Computed values

Within PET-OMat-S+D3(BJ) (machine-learned potential), K3Cl2Br in Immm, orthorhombic is found to have a volume of the unit cell (Z = 2) of 387.9 Å³.
Al3In3WO12 in R3 was studied in MACE-MPA-0+D3(BJ) (machine-learned potential), where its unit cell volume (hexagonal axes, Z = 3) equals 632.0 Å³.
wurtzite BP in P6_3mc, hexagonal was studied in MS-B86bl, where its cell volume equals 47.03 Å³ and its number of atoms in the cell equals 4.
the zirconium tungsten molybdenum nitride ZrW2MoN4 in P3m1, trigonal was studied in PET-OMAD-S (machine-learned potential), where its unit cell volume (Z = 1) equals 83.04 Å³ and its volume per atom equals 10.38 Å³.
Ca6HfSe2S6 in Fm-3m, cubic was studied in DFT-PBEsol, where its unit cell volume (60 atoms) equals 1452 Å³.
Within rVV10, C6H9N3S2 in P2_1, monoclinic (remark: doubtful: the cell isn't fully relaxed) is found to have a cell volume V of 462.9 Å³, a number of atoms in the cell of 40 and a volume per atom of 11.57 Å³.
the Co-Ni-Cu compound CoNi2Cu2 in R-3m, rhombohedral was studied in DFT-PBEsol, where its unit cell volume (hexagonal axes) equals 160.9 Å³ and its number of atoms in the cell equals 15.
the aluminum rhodium selenide Al2RhSe5 in P2_1/m, monoclinic was studied in r²SCAN+rVV10, where its volume of the conventional unit cell (Z = 10) equals 1926 Å³.
Within DFT (r2SCAN), the calcium nickel silicide CaNi2Si3 in C2/m, monoclinic is found to have a unit cell volume (36 atoms) of 522.7 Å³ and a volume per atom of 14.52 Å³.
Within DFT (r2SCAN), the La-Ir-In compound LaIrIn2 in Cmcm, orthorhombic is found to have a unit cell volume of 374.2 Å³ and a number of formula units Z of 4.
Au2TaF3 in Pm was studied in DFT (r2SCAN), where its cell volume (72 atoms) equals 1228 Å³.
Within SevenNet-l3i5 (machine-learned potential), the gallium scandium nitride GaSc3N4 in Imm2, orthorhombic is found to have a cell volume of 208.2 Å³, a number of atoms in the cell of 16 and a volume per atom of 13.01 Å³.
Within r²SCANh, MAX-phase Cr2AlC is found to have a conventional cell volume of 91.28 Å³ and a number of atoms in the cell of 8.
In4AlP2As3 in R3m was studied in DFT (r2SCAN), where its volume of the conventional unit cell (hexagonal axes) equals 786.0 Å³ and its number of formula units Z equals 3.
the europium tungsten fluoride EuWF6 in C2/m, monoclinic was studied in r²SCAN+U, where its volume of the unit cell (Z = 2) equals 322.9 Å³.
Within PET-OMAD-S (machine-learned potential), Al2PAs in P3m1, trigonal is found to have a cell volume V (4 atoms) of 86.54 Å³.